compound & symmetry & system & theory & remark & result \\
\hline
Hf-Cu-In compound Hf$_2$CuIn & I4/mmm & - & r2SCAN meta-GGA & - & EFG V$_{zz}$ (Cu) 0.28 ×10²¹ V/m²; EFG asymmetry parameter η at the Cu site 0.00; abs(C$_Q$) for Cu 1.49 MHz; frequency of the uppermost Cu NQR line 0.746 MHz; EFG V$_{zz}$ (In) -0.35 ×10²¹ V/m²; EFG asymmetry parameter η at the In site 0.00 \\
vanadium manganese selenide VMn$_3$Se$_6$ & R-3 & ε$_{biax}$ = +1.6% in the (0001) plane & HSE06 hybrid DFT & - & calculated bandgap energy 0.00 eV \\
CaPu2Br6 & C2/m & - & r2SCAN+rVV10 & - & formation energy from the elements -1.97 eV atom⁻¹ \\
tetragonal CuAlSe$_2$(110)/tetragonal Ga$_2$AsP(100) [zincblende (110)] interface & - & - & r2SCAN+rVV10 & - & W$_{sep}$ 1.56 J/m²; d$_{min}$ across the interface 2.21 Å; interface dipole barrier 0.10 eV \\
Na$_3$Sc$_3$GeO$_8$ & R-3m & - & HSE06 hybrid DFT & - & calculated bandgap energy 4.67 eV \\
Ba3SrSi8O8N8 & P1 & holes & HSE06 + SOC & - & thermoelectric power at 900 K and a carrier density of 1e+18 cm⁻³ 736 μV K⁻¹; thermoelectric power at 900 K and a carrier density of 1e+19 cm⁻³ 538 μV K⁻¹; thermoelectric power at 900 K and a carrier density of 1e+20 cm⁻³ 342 μV K⁻¹; thermoelectric power at 900 K and a carrier density of 1e+21 cm⁻³ 163 μV K⁻¹ \\
Ta-Nb-W compound TaNb$_2$W$_5$ & I4/mmm & Mo incorporated on the Ta sublattice, 1 out of 4 & r2SCAN+SOC & - & substitutional energy 0.09 eV \\
Cu(111) on TiO2(101) (anatase structure) & - & - & r2SCAN+rVV10 & this method failed a lab check: a work of adhesion's change between two substrates & W$_{sep}$ 0.73 J/m²; W$_{ad}$ (capped at 2γ_metal) 0.73 J/m²; θ$_c$ 127 degrees \\